| compound | symmetry | functional | remark | result |
|---|---|---|---|---|
| In2AlAs3 | I-4m2 | r2SCAN+rVV10 and r2SCAN | signs depend on the cell's orientation | piezoelectric modulus d15 -1.2 pC/N; piezoelectric modulus d31 -0.4 pC/N |
| AgSiP | R3m, no. 160 | r2SCAN | signs depend on the cell's orientation | piezoelectric modulus d15 -7.7 pC/N; piezoelectric modulus d22 0.5 pC/N; piezoelectric modulus d31 -0.4 pC/N; piezoelectric modulus d33 1.0 pC/N |